Computed values

## SrRh3Ga2 (P6/mmm)
rev-vdW-DF2 results
formation energy per atom: -0.57 eV per atom

## Mo-Ru compound MoRu3 (P63/mmc, no. 194)
DFT-r2SCAN results
percent change in lattice parameter a per 1% change in volume: 0.35
percent change in lattice parameter c per 1% change in volume: 0.30

## CrVZrN3 (chromium vanadium zirconium nitride) (P3m1, no. 156)
PBEsol+DMFT results
largest lasting magnetic moment of any d shell in the paramagnetic regime: 2.380 μ_B
instantaneous d-shell moment (maximum over sites): 2.736 μ_B

## C18H10Br2N2O2S (C2/c, no. 15)
r²SCAN+rVV10 results
theoretical lowest direct bandgap: 2.51 eV

## Mg2Sc2MoWO8 (C2/m, no. 12), at 5 GPa
r²SCAN+D3(BJ)-ATM results
remark: not the ground state
maximum spin magnetic moment on a single atom: 1.501 μ_B

## LiRaBiSe3 (P21/m)
r²SCAN+rVV10 results
average atomic basin volume of lithium from Bader analysis: 3.6 Å³
average atomic basin volume of radium from Bader analysis: 32.1 Å³
average atomic basin volume of bismuth from Bader analysis: 23.8 Å³
average atomic basin volume of selenium from Bader analysis: 38.2 Å³

## Sc5S6 (scandium sulfide) (C2/m, no. 12), scandium-site indium (site 3 of 3), 1 in 15
DFT-HSE06 results
near-Fermi-level density of states (DOS, window half-width ≈ 0.4 eV): 0.310 states/eV per atom

## K2GaI3 (potassium gallium iodide) (Immm, no. 71)
r²SCAN+rVV10 results
centroid of the occupied I 5p PDOS (E_VBM = 0): -1.59 eV